formula & symmetry & functional & C$_V$ at 50 K [J/(mol K)] & C$_V$ at 100 K [J/(mol K)] & C$_V$ at 200 K [J/(mol K)] & C$_V$ at 298 K [J/(mol K)] & C$_V$ at 600 K [J/(mol K)] & C$_V$ at 1000 K [J/(mol K)] & experiment \\
\hline
In$_2$Si$_2$O$_7$ & Fd$\bar{3}$m, No. 227 & DFT-r2SCAN & 24 & 59 & 133 & 185 & 244 & 263 & - \\
Ca$_4$Mn$_2$O$_7$ & Cmce, No. 64 & r2SCAN+U & 34 & 109 & 212 & 260 & 306 & 317 & - \\
Sc3AlO6 & R-3 & DFT-r2SCAN & 8 & 47 & 132 & 180 & 228 & 241 & - \\
ZnAl$_2$Se$_3$S & P1, No. 1 & DFT-r2SCAN & 45.5 & 93.1 & 140.0 & 156.8 & 169.4 & 172.9 & - \\
Ca$_2$CrSbO$_6$ & P2$_1$/m, No. 11 & r2SCAN+U & 18 & 71 & 151 & 191 & 232 & 243 & - \\
La$_3$ZrSb$_5$ & P6$_3$/mcm, No. 193 & r2SCAN+rVV10 & 107.1 & 180.0 & 211.5 & 218.7 & 223.2 & 224.1 & - \\
PtTe$_2$ & P$\bar{3}$m1, No. 164 & r2SCAN+rVV10 & 31.2 & 57.3 & 69.6 & 72.6 & 74.1 & 74.7 & heat capacity 75.51 J/(mol K) (301 K) \\
CaSbAsO6 & P-31c & DFT-r2SCAN & 18.0 & 55.8 & 119.7 & 159.3 & 204.3 & 216.9 & - \\
BaGa4O7 & Pmn21 & DFT-r2SCAN & 54 & 112 & 184 & 226 & 276 & 290 & - \\
Rb$_3$K$_3$HgF$_8$ & R$\bar{3}$m, No. 166 & DFT-r2SCAN & 126 & 249 & 333 & 354 & 369 & 372 & - \\
SrLaNiO$_4$ & Cmcm, No. 63 & r2SCAN+U & 25.2 & 71.4 & 126.0 & 148.4 & 167.3 & 171.5 & - \\
RbAgThSe3 & Cmcm & r2SCAN+rVV10 & 73.8 & 119.4 & 141.0 & 145.8 & 148.8 & 149.4 & - \\
LiTiO(AsO$_4$) & Pnma, No. 62 & DFT-r2SCAN & 17.6 & 56.8 & 112.8 & 144.0 & 180.0 & 192.0 & - \\
La$_2$ZnO$_4$ & Pnma, No. 62 & DFT-r2SCAN & 32.9 & 77.0 & 126.0 & 147.7 & 166.6 & 171.5 & - \\
ZrSiTe$_4$ & Cmc2$_1$, No. 36 & r2SCAN+rVV10 & 60.6 & 105.0 & 133.8 & 142.2 & 147.6 & 148.8 & - \\
ThCr2Si2-type LaPd$_2$As$_2$ & - & DFT-r2SCAN & 59.5 & 97.0 & 116.5 & 121.0 & 123.5 & 124.5 & - \\
Y$_3$Ga$_3$Cr$_2$O$_{12}$ & Ia$\bar{3}$d, No. 230 & r2SCAN+U & 38 & 132 & 288 & 374 & 460 & 484 & - \\
RbSbF6 & R-3 & DFT-r2SCAN & 59.2 & 99.2 & 143.2 & 165.6 & 188.8 & 195.2 & - \\
C12H18BaN8O10 & C2 & r2SCAN+rVV10 & 127 & 240 & 363 & 480 & 774 & 965 & - \\
La3Ir3O11 & Pn-3 & DFT-r2SCAN & 61 & 143 & 267 & 333 & 396 & 413 & - \\
MgCd$_2$O$_3$ & P$\bar{3}$m1, No. 164 & DFT-r2SCAN & 21.6 & 58.8 & 107.4 & 127.2 & 143.4 & 147.6 & - \\
Ge$_3$AsP$_2$ & C2/m, No. 12 & r2SCAN+rVV10 & 33.0 & 74.4 & 118.8 & 133.8 & 145.2 & 148.2 & - \\
cubic BaNbO$_3$ & - & DFT-r2SCAN & 17.5 & 44.5 & 83.0 & 101.5 & 118.0 & 122.0 & - \\
BiSiTe$_3$ & P$\bar{3}$1m, No. 162 & r2SCAN+rVV10 & 64.0 & 92.5 & 111.5 & 118.0 & 123.0 & 124.0 & - \\